Simulation summary

At the r²SCAN+rVV10 level, AmCl<sub>3</sub>·6H<sub>2</sub>O in P2/c, #13 shows a magnetic moment of 0.27 μB per atom.